Simulation summary

SevenNet-0 (machine-learned potential) gives trigonal SnGeSi<sub>10</sub> (No. 156) a cell volume V (12 atoms) of 258.9 Å³.

r2SCAN predicts that ScPtSn (F-43m) has a unit cell volume (Z = 4) of 260.4 Å³.

BEEF-vdW gives CdB (R-3m) (remark: doubtful: it relaxed to a cell whose proportions differ from the given one's by over 8%) a unit cell volume (hexagonal axes, 12 atoms) of 175.1 Å³ and a volume per atom of 14.59 Å³.

vdW-DF gives B2NAs (P-6m2) a volume of the unit cell of 59.95 Å³ and a number of formula units Z of 1.

LDA predicts that MnPtPdNi5 (P4/mmm) has a unit cell volume of 90.92 Å³ and a number of atoms in the cell of 8.

r2SCAN+U predicts that orthorhombic VGdO<sub>3</sub> (No. 62) has a unit-cell volume of 230.6 Å³ and a number of formula units Z of 4.

PET-OMat-S (machine-learned potential) predicts that B2 RhZn has a unit cell volume of 27.62 Å³, a number of atoms in the cell of 2 and a volume per atom of 13.81 Å³.

r2SCAN+rVV10 gives monoclinic Cu<sub>2</sub>Na<sub>2</sub>Te<sub>3</sub> (No. 12) a unit cell volume (Z = 4) of 696.4 Å³.

r2SCAN gives tetragonal Zn<sub>2</sub>BaGeSi (No. 107) a cell volume of 209.7 Å³ and a number of atoms in the cell of 10.

r2SCAN gives monoclinic Al<sub>2</sub>GaAsP<sub>2</sub> (No. 8) a cell volume V (12 atoms) of 254.2 Å³.

GFN1-xTB (tight binding) gives SnGe (P63mc) a unit-cell volume (4 atoms) of 113.1 Å³ and a volume per atom of 28.27 Å³.

r2SCAN gives La2PdAuAg4 (P1) a unit cell volume (Z = 1) of 172.0 Å³ and a volume per atom of 21.51 Å³.